hexagonal Na3Sb in P63/mmc, #194; HSE06; calculated smallest valence-to-conduction band separation at the same k-point: 1.04 eV [experiment: band gap 1.1 eV (hexagonal, n-type photocathode)]
Mn2SbO6 in P42/mnm; r2SCAN+rVV10; calculated density: 5.86 g/cm3; signed distance to the hull of all other phases (positive above): 0 meV/atom; E_coh: 4.91 eV atom⁻¹; density of states at the Fermi energy: 0.12 per eV per atom
cubic ZnTe, (001) in-plane biaxial strain of +1%; GW (G₀W₀@PBEsol); calculated bandgap energy: 2.13 eV [experiment: unstrained ZnTe (cubic, F-43m): band gap 2.26 eV (300 K)]
FeF4 in Fdd2, #43; r2SCAN+U; calculated density: 3.64 g/cm3; signed distance to the hull of all other phases (positive above): 37 meV/atom
MgNbI6 in F222, #22; r2SCAN+rVV10; E_form: -0.76 eV atom⁻¹
MgP2O6 in C2/c, #15, temperature: 300; Boltzmann equation in PET-MAD, on a structure that the potential relaxed and DFT didn't; mean lattice thermal conductivity κL at 300 K (BTE, machine learning potential): 6.38 W m-1 K-1; lattice contribution to the thermal conductivity at 300 K, maximum over all directions (Boltzmann transport, machine-learnt potential): 11.21 W m-1 K-1; Boltzmann-transport lattice thermal conductivity κl along the poorest-conducting direction at 300 K from a machine-learned force field: 3.24 W m-1 K-1; κL,max/κL,min at 300 K (MLIP, BTE): 3.46; κL,avg (300 K, isotopically pure, BTE, MLIP): 6.41 W m-1 K-1; average phonon broadening relative to mode frequency at 300 K from the BTE with a machine-learning force field: 1.6 %
Lu2ZnZrO6 in Cmc21, #36; DD-r2SCANH with spin-orbit coupling; bandgap difference (lowest direct − fundamental, DD-r2SCANH): 0.00 eV
matlockite-type CaFCl; r2SCAN+D3(BJ); calculated minimum direct band gap: 6.289 eV